Computed values

L10 FePd was studied in LAK (remark: not the ground state), where its cell volume V (Z = 1) equals 29.50 Å³.